First-principles data

formula, space group, system, method, remark, result
MgP4, P21/c, electrons, HSE06 + spin-orbit coupling, -, max. power factor/τ (T = 300 K) 6.9 ×10¹⁰ W/(m K² s); max. power factor/τ (T = 600 K) 18 ×10¹⁰ W/(m K² s); max. power factor/τ (T = 900 K) 29 ×10¹⁰ W/(m K² s)
triclinic RbAg2IrBr8, P-1, -, r²SCAN+rVV10, -, m(Ir) 0.21 μB
tetragonal SrLaCrO4, I4mm, -, r²SCAN + spin-orbit coupling, -, local orbital moment on Cr for spin quantisation along the c axis -0.022 μB; Cr orbital magnetic moment (spin quantization axis along [1 −1 0]) -0.024 μB
K8Bi2Te, Immm, -, r²SCAN+rVV10, -, hole mass along the a-axis 1.0 mₑ; hole eff. mass (b direction) 5.9 mₑ; effective mass of holes in the c direction 6.7 mₑ
tetragonal BeAg2GeS4, I-4, [110]–[001] shear strain: +2.25%, r2SCAN meta-GGA, -, frequency of the lowest Γ-point optical mode (negative values denote imaginary frequencies) 36.67 1/cm; mean high-frequency relative permittivity 6.456; orientationally averaged refractive index in the long-wavelength limit 2.541
monoclinic Au2CdSiS3Te, Cm, -, HSE06 hybrid DFT, -, E_f -0.32 eV atom⁻¹
orthorhombic KSr2USe5, Immm, -, r²SCAN+rVV10, -, magnitude of e²qQ/h at the Sr site 28.1 MHz; max. NQR freq. (Sr) 4.59 MHz
cubic Ba2AuAs, Fm-3m, -, r²SCAN + spin-orbit coupling, "The undoped crystal's own electrons and holes change the coefficient by 10 μV/K or more up to 10¹⁸ per cm³ at 600 K and up to 10¹⁹ at 900 K, and the second set's often at heavier doping and lower temperature too. Those values hang on the gap, and on giving electrons and holes the same relaxation time. r2SCAN usually makes a gap too narrow. HSE06 gives these bands a gap of 0.86 eV", "S (undoped, 600 K) -237 uV/K; S (undoped, 900 K) -149 uV/K"
tetragonal YZrIr2Al, I-4m2, -2.4% uniaxial deformation along [001], r2SCAN meta-GGA, -, frequency of the lowest Γ-point optical mode (negative values denote imaginary frequencies) 84.18 1/cm
trigonal Sr3MgSi2O8 (tristrontium magnesium disilicate), P-3m1, -, r²SCAN shifted to the HSE06 gap, -, photon energy at which the direct absorption coefficient reaches 1 μm⁻¹ 6.83 eV; calculated onset–gap separation (E_onset − E_gap) 0.25 eV; photon energy at which the direct absorption coefficient reaches 10 μm⁻¹ 7.65 eV; direct contribution to the absorption coefficient at 589 nm 0.00 per μm; ideal solar cell efficiency for a 0.5 μm thick absorber with direct absorption only 0.0 %
trigonal Ti3VIr2, P-3m1, -, r2SCAN meta-GGA, -, σ_abs/V for a small spherical nanoparticle in water at λ = 400–700 nm 9.7 μm²/μm³; σ_abs/V for a small spherical nanoparticle in water at λ = 700–1350 nm 3.1 μm²/μm³
BaPdSi4, C2/m, -, r2SCAN meta-GGA, -, Bader volume averaged over Ba sites 24.1 Å3; Bader volume averaged over Pd sites 22.6 Å3; Bader volume averaged over Si sites 19.0 Å3
As27Sb23Se50 glass, -, -, r²SCAN+rVV10, a learned potential made the glass, electronic dielectric constant ε_el 11.0; ε(0) 23.7
hexagonal LiMg4Ru2H13, P63/mmc, "(0001) face, top layer MgH3, then Ru, from the bulk band edges", HSE06 hybrid DFT, -, E_vac − E_CBM 1.78 eV
monoclinic Tl3Cu2CrF9, C2/m, -, HSE06 hybrid DFT, -, calculated energy band gap 0.00 eV
monoclinic Ag2CdGeTeSe3, Cm, -, r²SCAN + spin-orbit coupling, "The undoped crystal's own electrons and holes change the coefficient by 10 μV/K or more up to 10¹⁸ per cm³ at 300 K, up to 10¹⁹ at 600 K and up to 10²⁰ at 900 K, and the second set's often at heavier doping and lower temperature too. Those values, of which some even have their sign reversed, hang on the gap, and on giving electrons and holes the same relaxation time. r2SCAN usually makes a gap too narrow. HSE06 gives these bands a gap of 0.65 eV", carrier concentration n = p in the undoped material at 300 K 9.7e+16 cm^-3; carrier concentration n = p in the undoped material at 600 K 1.8e+18 cm^-3; carrier concentration n = p in the undoped material at 900 K 7.3e+18 cm^-3